Simulation summary

Calculations on cinnabar-type HgSe with hybrid DFT (HSE06) yield a calculated minimum vertical gap between the valence and conduction bands of 1.49 eV. In the lab, HgSe (F-43m) shows a band gap of 0.0 eV (zero-gap material).
Calculations on Eu3Rh2B2N3 (I4/mmm) with DFT (r2SCAN) yield a Drude plasma frequency of 3.39 eV, an rms Fermi velocity ⟨v_F²⟩^(1/2) of 2.54 ×10⁵ m/s, a ρλ of 15.1 ×10⁻¹⁶ Ω m², a minimum plasma energy ħω_p of 1.38 eV, a largest principal plasma frequency of 4.04 eV and a ρλ product along the best axis of 11.5 ×10⁻¹⁶ Ω m².
With r2SCAN+rVV10, we obtain for Nb3Si(110) covered by TaN(11-20) (P-6m2) a work per unit area to separate the interface into two free surfaces of 4.45 J/m2, a shortest interatomic distance across the interface of 2.29 Å and a Φ(film) − Φ(substrate) of 0.32 eV.
With r2SCAN+rVV10, we obtain for K3SiSe3 (C2/m) a potassium 3p occupation number per atom of 6.0, an occupied K 3p band centre relative to the VBM of -13.39 eV, a silicon 3p occupation number per atom of 2.4, a selenium 4p occupation number per atom of 5.0 and an occupied Se 4p band centre relative to the VBM of -1.41 eV.
Calculations on SiO2 covered by Zr3Ti with r2SCAN with HSE06 band edges (remark: a learned potential made the glass; doubtful) yield a Schottky barrier Φp of 5.69 eV.
Calculations on Sc2MgHfRh4 (R-3m) with DFT (r2SCAN) yield a N(EF) with SOC of 0.23 per eV per atom and an atomization energy per atom with SOC of 5.58 eV/atom.
Calculations on a neutral Pt vacancy in BaPtGa3 (I4mm) (25-atom cell) with DFT (r2SCAN) yield a N(E) within ~0.4 eV of EF of 0.438 states/eV per atom.
With r2SCAN+rVV10, we obtain for InSbTe3 (#62) a magnitude of CQ(Sb) of 226 MHz and a highest NQR transition frequency for Sb of 67.7 MHz.